We ran LDA on rock-salt SnTe (Fm-3m) and found that its unit cell volume is 243.9 Å³, its number of atoms in the cell is 8 and its volume per atom is 30.49 Å³.
We ran PBE on BaAl2SnO6 (P4/mmm, tetragonal) and found that its unit cell volume is 110.5 Å³ and its number of atoms in the cell is 10.
When RuAsSe (P2_1/c, monoclinic) is calculated with rev-vdW-DF2, the unit cell volume is 218.2 Å³ and the number of formula units Z is 4.
We ran r2SCAN on KCu2S2 (I4/mmm, tetragonal) and found that its unit cell volume is 192.0 Å³ and its number of atoms in the cell is 10.
When Mg2Cd3S5 (Imm2, orthorhombic) is calculated with PBEsol, the unit cell volume is 476.1 Å³, the number of formula units Z is 2 and the volume per atom is 23.80 Å³.
We ran PBEsol on GaAlO3 (Cm, monoclinic) and found that its unit cell volume is 200.0 Å³, its number of atoms in the cell is 20 and its volume per atom is 10.00 Å³.
We ran r2SCAN on TaNb2V3Mn6 (Cmmm) and found that its unit cell volume (24 atoms) is 310.6 Å³ and its volume per atom is 12.94 Å³.
We ran r2SCAN on Li2HgSiS3Se (Cm, monoclinic) and found that its unit cell volume is 342.1 Å³ and its number of formula units Z is 2.
We ran r2SCAN+rVV10 on K8Mg7RuF24 (Pm-3m, cubic) and found that its unit cell volume is 504.0 Å³ and its number of atoms in the cell is 40.
We ran r2SCAN on Pd4Cu (I4/mmm, tetragonal) and found that its unit cell volume is 142.6 Å³, its number of atoms in the cell is 10 and its volume per atom is 14.26 Å³.
We ran r2SCAN+rVV10 on Fe3Al5 (P4/mmm) and found that its unit cell volume (8 atoms) is 97.31 Å³.
When ZrSi4C5 (R3m, rhombohedral) is calculated with GFN1-xTB (tight binding), the unit cell volume (hexagonal axes, Z = 3) is 370.8 Å³.
When In2GaAlSb2As2 (P1, triclinic) is calculated with rev-vdW-DF2, the unit cell volume is 236.8 Å³ and the number of formula units Z is 1.
When FeCoPt4Ni4 (P4mm, tetragonal) is calculated with r2SCAN, the unit cell volume (Z = 1) is 128.3 Å³.
We ran SCAN on BiAsSe4 (Cm, monoclinic) and found that its unit cell volume (12 atoms) is 325.2 Å³ and its volume per atom is 27.10 Å³.
When MnAs (Fm-3m, cubic) is calculated with HSE06, the unit cell volume (Z = 4) is 148.0 Å³.